DFT results

W on Zr's site in amorphous Zr2Al2O7 was studied in DFT-HSE06 (remark: this method failed its lab check; a learned potential made the glass), where its site-to-site spread (1σ) of the (+2/+1) transition level above the valence band maximum equals 0.10 eV, its site-to-site spread (1σ) of the (+1/0) transition level above the valence band maximum equals 0.27 eV and its site-to-site spread (1σ) of the (0/-1) transition level above the valence band maximum equals 0.51 eV.
Within PBE0, monoclinic lutetium titanium tantalum oxide LuTiTaO6 [P21/c] is found to have a computed Eg^dir of 6.04 eV, a density of 8.01 g cm⁻³ and a decomposition energy ΔEd (compound minus competing phases) of 2 meV/atom.
The (100) surface of IrSbS [Pca21] (ending in SbS over Ir, from the bulk band edges) was studied in DFT-HSE06, where its E_vac − E_CBM equals 4.0 eV.
rhombohedral potassium yttrium scandium oxide K4Y3ScO8 [R-3m] was studied in DFT-r2SCAN, where its energy above the ground-state hull equals 17 meV/atom, its crystal binding energy relative to isolated atoms equals 5.66 eV atom⁻¹ and its density equals 4.01 g cm⁻³.
the 2D heterostructure arsenene/SnSe was studied in HSE06 with r2SCAN's spin-orbit shift, where its computed bandgap of SnSe equals 1.510 eV and its computed bandgap of arsenene equals 2.117 eV.
Within r2SCAN+rVV10, hexagonal barium antimonide Ba5Sb3 [P63/mcm] is found to have an electric field gradient Vzz at Sb of 7.00 ×10²¹ V/m², a Sb quadrupolar asymmetry parameter ηQ of 0.39, an abs(CQ) for Sb of 91.9 MHz and a highest zero-field quadrupole resonance frequency of the Sb nuclei of 26.8 MHz.
Within DFT-r2SCAN, orthorhombic intermetallic LaY5Rh6 [Immm] is found to have an average volume per atom of 20 Å3/atom.
triclinic C20H34N4O18U2 [P-1] was studied in r2SCAN+rVV10, where its electric field gradient Vzz at U equals 107 ×10²¹ V/m² and its U quadrupolar asymmetry parameter ηQ equals 0.16.